DFT results

Crystal, Space group, Case, Method, Result
La2ZnPdO6, P21/c, Pd on La's site, r²SCAN with HSE06 band edges, (0/+1) charge transition level above the VBM 1.33 eV; (0/+1) charge transition level below the CBM 1.61 eV; (−1/0) charge transition level above the VBM 1.75 eV; (−1/0) charge transition level below the CBM 1.19 eV
Bi2Sc, #139, -, r²SCAN+rVV10, layer strain upon isolation from the bulk 0.4 %; basal spacing of the crystal 5.52 angstrom; shortest distance between atoms in adjacent layers 3.68 angstrom
Ir2SrB2, #70, +1.5% (001) biaxial strain, DFT (r2SCAN), largest B–ligand distance in the first coordination shell 2.172 angstrom; lattice strain Δd/d_0 of the (001) planes -1.542 %
Th4CaAs5, #71, -, DFT (r2SCAN), calculated band gap 0.0 eV